Calculated properties

| Compound | Space group | Case | Method | Net magnetic moment [μB/atom] | experimental value |
|---|---|---|---|---|---|
| YFeAl | Amm2 | - | r²SCAN | 0.23 | YFeAl (MgZn2 type, P63/mmc): saturation moment per atom = 0.033 μB |
| Np2SnF11 | Ibam | - | r²SCAN+U | 0.50 | - |
| TaPo2Te3 | Cmcm | - | vdW-DF-cx | 0.00 | - |
| Ni3Pd6Te | C2/m | - | r²SCAN | 0.00 | - |
| 2H-tantalum diselenide | P6_3/mmc | - | rev-vdW-DF2 | 0.00 | - |
| beta-sodium aluminate | - | - | r²SCAN | 0.00 | - |
| Ba16PO15 | Im-3m | - | r²SCAN0 | 0.00 | - |
| TiCo | Pm-3m | ε_biax = -2% in the (110) plane | r²SCAN | 0.45 | - |
| Ti5AlTe2 | I4/mcm | - | r²SCAN | 0.10 | - |
| CoNi2 | I41/amd | - | r²SCAN | 1.13 | - |
| FePtAl2 | P4/mmm | - | r²SCAN | 0.51 | - |
| Y7C2Bi3 | Cmmm | - | r²SCAN+rVV10 | 0.00 | - |